Calculated properties

Task: estimate the DFT (r2SCAN) result for KZrF<sub>5</sub>·H<sub>2</sub>O (space group P2<sub>1</sub>/c).
Answer: number of electrons in occupied 1s states per H atom 0.3, H 1s-band center vs. VBM (occupied states) -5.74 eV, number of electrons in occupied 2p states per F atom 5.6 and F 2p-band center vs. VBM (occupied states) -1.61 eV

Q: What does DFT (r2SCAN) give for intermetallic Co<sub>2</sub>NiPd (space group P4/nmm)?
A: The number of electrons in occupied 3d states per Co atom is 7.7, the mean energy of the filled cobalt 3d states measured from the Fermi level is -2.87 eV, the number of electrons in occupied 3d states per Ni atom is 8.8, the mean energy of the filled nickel 3d states measured from the Fermi level is -2.40 eV, the number of electrons in occupied 4d states per Pd atom is 9.3 and the mean energy of the filled palladium 4d states measured from the Fermi level is -3.26 eV.

Task: estimate the r2SCAN+rVV10 result for cubic perovskite cesium europium trichloride.
Answer: number of electrons in occupied 5p states per Cs atom 6.0, Cs 5p-band center vs. VBM (occupied states) -10.76 eV, number of electrons in occupied 5d states per Eu atom 1.0, Eu 5d-band center vs. VBM (occupied states) -5.87 eV, number of electrons in occupied 4f states per Eu atom 7.0 and Eu 4f-band center vs. VBM (occupied states) -0.14 eV

Task: estimate the DFT (r2SCAN) result for LaRuRhSi2 (space group I-4m2).
Answer: number of electrons in occupied 5d states per La atom 2.1, mean energy of the filled lanthanum 5d states measured from the Fermi level -2.91 eV, number of electrons in occupied 4f states per La atom 0.2, mean energy of the filled lanthanum 4f states measured from the Fermi level -2.21 eV, number of electrons in occupied 4d states per Ru atom 7.5 and mean energy of the filled ruthenium 4d states measured from the Fermi level -2.66 eV

Q: What does r2SCAN+rVV10 give for C<sub>20</sub>H<sub>14</sub>N<sub>2</sub>O<sub>8</sub> (space group P-1)?
A: The number of electrons in occupied 2p states per N atom is 3.0 and the N 2p-band center vs. VBM (occupied states) is -6.94 eV.

Task: estimate the DFT (r2SCAN) result for ZrNiSb (zirconium nickel antimonide) (space group F-43m).
Answer: number of electrons in occupied 5p states per Sb atom 3.7 and mean energy of the filled antimony 5p states measured from the Fermi level -4.70 eV

Q: What does r2SCAN+U give for GaCrRuO6 (space group P42nm)?
A: The number of electrons in occupied 4s states per Ga atom is 0.5, the Ga 4s-band center vs. VBM (occupied states) is -6.56 eV, the number of electrons in occupied 4p states per Ga atom is 0.7, the Ga 4p-band center vs. VBM (occupied states) is -4.84 eV, the number of electrons in occupied 3d states per Cr atom is 3.9 and the Cr 3d-band center vs. VBM (occupied states) is -3.12 eV.

Task: estimate the DFT (r2SCAN) result for Ni2Rh2AsP (space group P4mm).
Answer: number of electrons in occupied 3d states per Ni atom 8.9, mean energy of the filled nickel 3d states measured from the Fermi level -2.52 eV, number of electrons in occupied 4d states per Rh atom 8.3, mean energy of the filled rhodium 4d states measured from the Fermi level -2.88 eV, number of electrons in occupied 4s states per As atom 1.6 and mean energy of the filled arsenic 4s states measured from the Fermi level -13.06 eV

Q: What does DFT (r2SCAN) give for Mg<sub>2</sub>Ir<sub>5</sub>BeB<sub>2</sub> (magnesium iridium beryllium boride) (space group P4/mbm)?
A: The number of electrons in occupied 5d states per Ir atom is 8.1, the mean energy of the filled iridium 5d states measured from the Fermi level is -3.07 eV, the number of electrons in occupied 2p states per B atom is 2.6 and the mean energy of the filled boron 2p states measured from the Fermi level is -5.26 eV.

Q: What does DFT (r2SCAN) give for intermetallic ZrNi<sub>4</sub>Ru (space group F-43m)?
A: The number of electrons in occupied 4d states per Zr atom is 3.1, the mean energy of the filled zirconium 4d states measured from the Fermi level is -2.70 eV, the number of electrons in occupied 3d states per Ni atom is 8.8, the mean energy of the filled nickel 3d states measured from the Fermi level is -2.20 eV, the number of electrons in occupied 4d states per Ru atom is 7.4 and the mean energy of the filled ruthenium 4d states measured from the Fermi level is -2.23 eV.

Task: estimate the r2SCAN+rVV10 result for KTbIn<sub>2</sub>Cl<sub>6</sub> (potassium terbium indium chloride) (space group R3).
Answer: number of electrons in occupied 3p states per Cl atom 5.5 and Cl 3p-band center vs. VBM (occupied states) -2.43 eV

Q: What does DFT (r2SCAN) give for PuLi<sub>2</sub>AsN (space group I4/mcm)?
A: The number of electrons in occupied 4p states per As atom is 4.0, the As 4p-band center vs. VBM (occupied states) is -1.77 eV, the number of electrons in occupied 2p states per N atom is 4.0 and the N 2p-band center vs. VBM (occupied states) is -2.74 eV.

Task: estimate the DFT (r2SCAN) result for intermetallic Sr<sub>8</sub>Ca<sub>2</sub>Ag (space group Immm).
Answer: number of electrons in occupied 4d states per Ag atom 9.9 and mean energy of the filled silver 4d states measured from the Fermi level -4.94 eV

Q: What does DFT (r2SCAN) give for intermetallic MgAgInGa (space group R3m)?
A: The number of electrons in occupied 4d states per Ag atom is 9.8, the mean energy of the filled silver 4d states measured from the Fermi level is -5.62 eV, the number of electrons in occupied 5s states per In atom is 1.3, the mean energy of the filled indium 5s states measured from the Fermi level is -5.65 eV, the number of electrons in occupied 5p states per In atom is 2.3 and the mean energy of the filled indium 5p states measured from the Fermi level is -3.42 eV.

Q: What does DFT (r2SCAN) give for LiBC4O8 (space group Pnma)?
A: The number of electrons in occupied 2p states per B atom is 1.1, the B 2p-band center vs. VBM (occupied states) is -7.40 eV, the number of electrons in occupied 2p states per C atom is 1.9, the C 2p-band center vs. VBM (occupied states) is -6.55 eV, the number of electrons in occupied 2p states per O atom is 4.6 and the O 2p-band center vs. VBM (occupied states) is -3.73 eV.

Q: What does r2SCAN+rVV10 give for La<sub>10</sub>Os<sub>2</sub>I<sub>15</sub> (lanthanum osmium iodide) (space group P-1)?
A: The number of electrons in occupied 5d states per La atom is 2.0, the La 5d-band center vs. VBM (occupied states) is -2.98 eV, the number of electrons in occupied 4f states per La atom is 0.2, the La 4f-band center vs. VBM (occupied states) is -2.51 eV, the number of electrons in occupied 5d states per Os atom is 6.9 and the Os 5d-band center vs. VBM (occupied states) is -2.25 eV.